compound & space group & functional & remark & result \\
\hline
tetragonal Hf$_{4}$CN$_{2}$ & I4/mmm & PET-OMat-S (machine-learned potential) & - & volume of the conventional unit cell 190.5 Å³; number of formula units Z 2 \\
shandite-type Tl$_{2}$Pd$_{3}$S$_{2}$ & - & r2SCAN & - & volume of the conventional unit cell (hexagonal axes, 21 atoms) 424.4 Å³ \\
trigonal ordered Ga$_{0.25}$Al$_{0.75}$Sb$_{0.25}$As$_{0.75}$ & P3m1 & r2SCAN & - & volume of the conventional unit cell (8 atoms) 195.5 Å³; volume per atom 24.44 Å³ \\
Ba3MgO4 & Pmc21 & r2SCAN & - & volume of the conventional unit cell 315.2 Å³; number of atoms in the cell 16 \\
tetragonal GaIn$_{3}$Sc$_{4}$Sr$_{4}$ & I4mm & HSE06 & - & volume of the conventional unit cell 761.3 Å³; number of formula units Z 2; volume per atom 31.72 Å³ \\
wurtzite ZnO & P6$_{3}$mc & revPBE+D3 & - & volume of the conventional unit cell (4 atoms) 49.50 Å³; volume per atom 12.38 Å³ \\
orthorhombic OsNpSi & Pnma & r2SCAN & - & volume of the conventional unit cell (Z = 4) 214.1 Å³ \\
monoclinic VSi$_{2}$I$_{6}$ & C2/m & rVV10 & - & volume of the conventional unit cell (Z = 2) 613.8 Å³ \\
AgAlSnSe4 & I-4 & r2SCAN+rVV10 & - & volume of the conventional unit cell (Z = 2) 373.8 Å³ \\
trigonal InAl$_{5}$P$_{6}$ & P31m & PBE & - & volume of the conventional unit cell (Z = 1) 259.9 Å³; volume per atom 21.66 Å³ \\
ZnSiO3 & C2/m & rigid-ion Morse (force field) & doubtful: it relaxed to a cell whose proportions differ from the given one's by over 8% & volume of the conventional unit cell (20 atoms) 215.6 Å³ \\
rhombohedral WSn$_{2}$SiO$_{8}$ & R3m & PBEsol & - & volume of the conventional unit cell (hexagonal axes, 36 atoms) 958.6 Å³; volume per atom 26.63 Å³ \\
orthorhombic Bi$_{3}$InBa & Pmn2$_{1}$ & r2SCAN+rVV10 & - & volume of the conventional unit cell 355.8 Å³; number of formula units Z 2 \\
monoclinic K$_{6}$Br$_{3}$Cl$_{2}$F & C2/m & r2SCAN+rVV10 & - & volume of the conventional unit cell (Z = 2) 726.7 Å³; volume per atom 30.28 Å³ \\
AuCu5In2 & I4/mmm & PBEsol+D3(BJ) & - & volume of the conventional unit cell 221.5 Å³; number of atoms in the cell 16; volume per atom 13.84 Å³ \\
ScPt2Al & Fm-3m & PET-OMAD-S (machine-learned potential) & - & volume of the conventional unit cell (16 atoms) 251.9 Å³ \\